Computed values

Q: What does r2SCAN+rVV10 give for amorphous Sb13Se48Te39 (remark: a learned potential made the glass; its conductivities tend to be high)?
A: The Cahill-Pohl lower limit to the thermal conductivity at room temperature is 0.24 W/(m K), the Cahill–Pohl κ<sub>min</sub>(T → ∞) is 0.24 W/(m K), the speed of sound (longitudinal) is 2.16 km/s and the shear sound velocity is 1.16 km/s.